Calculated properties

Compound & Symmetry & Theory & Result \\
\hline
SrLaAgSeTe2 & Cmcm & BLYP & unit cell volume 803.8 Å³; number of atoms in the cell 24 \\
Au₃NiY₄ & Amm2 & r2SCAN meta-GGA & unit cell volume (Z = 2) 366.4 Å³ \\
Ti₂NiTe₄ & C2/m & r2SCAN+rVV10 & unit cell volume 319.1 Å³; number of formula units Z 2; volume per atom 22.79 Å³ \\
GaZn₂Pt₂ & P3̄m1 & r2SCAN meta-GGA & unit cell volume 80.81 Å³; number of atoms in the cell 5 \\
CdMg₄O₅ & I4/m & r2SCAN meta-GGA & unit cell volume (20 atoms) 203.4 Å³; volume per atom 10.17 Å³ \\
CuYbP & P6̄2m & r2SCAN meta-GGA & unit cell volume (Z = 3) 150.5 Å³ \\
HgRb₂Te & Fm3̄m & r2SCAN meta-GGA & unit cell volume (Z = 4) 642.0 Å³ \\
Li2BaCaH6 & P4/mmm & r2SCAN meta-GGA & unit cell volume 111.6 Å³; number of atoms in the cell 10 \\
AuPdSc & Cmcm & r2SCAN meta-GGA & unit cell volume 213.1 Å³; number of atoms in the cell 12; volume per atom 17.76 Å³ \\
marcasite-type iron diphosphide & - & GGA-PBEsol & unit cell volume (6 atoms) 74.47 Å³ \\
sodium monosilicide (NaSi) & Pm3̄m & GGA-PBE & unit cell volume 40.91 Å³; number of atoms in the cell 2 \\
Ag2ZnGeSe2Te2 & P1 & GGA-PBEsol & unit cell volume 435.3 Å³; number of formula units Z 2 \\